Simulation summary

Crystal & Space group & Theory & Result \\
\hline
FeAs$_4$ & C222$_1$ & HSE & high-frequency relative permittivity 17.8; refractive index (RI) 4.21; optical birefringence 0.028; reflectance R (hν < E$_g$) 0.380; electronic dipole polarizability 17.8 Å³ per formula unit \\
barium zinc oxysulfide & Cmcm & HSE & high-frequency relative permittivity 4.53; refractive index (RI) 2.13; optical birefringence 0.142; reflectance R (hν < E$_g$) 0.130; electronic dipole polarizability 10.1 Å³ per formula unit \\
Cs3NaMo2O8 & P-3m1 & HSE & high-frequency relative permittivity 2.70; refractive index (RI) 1.64; optical birefringence 0.030; reflectance R (hν < E$_g$) 0.059; electronic dipole polarizability 24.7 Å³ per formula unit \\
Y(SeO4)F & C2/m & HSE & high-frequency relative permittivity 2.70; refractive index (RI) 1.64; optical birefringence 0.049; reflectance R (hν < E$_g$) 0.059; electronic dipole polarizability 8.89 Å³ per formula unit \\
CdMgO$_2$ & Cm & HSE & high-frequency relative permittivity 3.57; refractive index (RI) 1.89; optical birefringence 0.008; reflectance R (hν < E$_g$) 0.095; electronic dipole polarizability 6.10 Å³ per formula unit \\
FeCa$_2$TeO$_6$ & P$\bar{1}$ & r2SCAN+U and HSE06 & high-frequency relative permittivity 3.76; ε$_{ion}$ 12.0; refractive index (RI) 1.94; optical birefringence 0.018; reflectance R (hν < E$_g$) 0.102; electronic dipole polarizability 13.8 Å³ per formula unit \\
MnMgTeO$_6$ & P312 & r2SCAN+U and HSE06 & high-frequency relative permittivity 4.28; ε$_{ion}$ 6.84; refractive index (RI) 2.07; optical birefringence 0.395; reflectance R (hν < E$_g$) 0.121; electronic dipole polarizability 12.1 Å³ per formula unit \\
CuPS$_3$ & P4$_2$/mnm & HSE & high-frequency relative permittivity 5.56; refractive index (RI) 2.36; optical birefringence 0.335; reflectance R (hν < E$_g$) 0.164; electronic dipole polarizability 15.2 Å³ per formula unit \\